Simulation summary

Ti6N [#162] / DFT-r2SCAN / unit cell volume: 107.7 Å³ / number of atoms in the cell: 7 / volume per atom: 15.39 Å³
BaCr5Fe3 [#129] / DFT-r2SCAN / unit cell volume: 322.0 Å³ / number of atoms in the cell: 18